Computed values

Crystal & Space group & Theory & Width of the hyperbolic region [eV] & Mean imaginary part of the interband dielectric function from 800 to 2500 nm \\
\hline
ZnGa2Al4 & P21/m & r2SCAN meta-GGA & 0.00 & 102 \\
Y3CS2 & Immm & r2SCAN meta-GGA & 0.01 & 1.1 \\
HfGa3Al2 & Cmmm & r2SCAN meta-GGA & 0.00 & 67 \\
TaNi6Cu5 & P2/m & r2SCAN meta-GGA & 0.00 & 55 \\
Rh2CuAl3 & P4/mmm & r2SCAN meta-GGA & 0.00 & 34 \\
Sr2Pd4ZnGe3 & P-4m2 & r2SCAN meta-GGA & 0.00 & 36 \\
Y2Pt4Al3Sn & P-4m2 & r2SCAN meta-GGA & 0.00 & 46 \\
Th5Sc3 & P4/mmm & r2SCAN meta-GGA & 0.00 & 78 \\
Ta4WMo5 & P4/mmm & r2SCAN meta-GGA & 0.00 & 31 \\
BiInSbO6 & P42nm & r2SCAN meta-GGA & 0.36 & 1.4 \\
Sr3Pt2Sn3 & C2/m & r2SCAN meta-GGA & 0.00 & 33 \\
InAl5 & C2/m & r2SCAN meta-GGA & 0.00 & 77 \\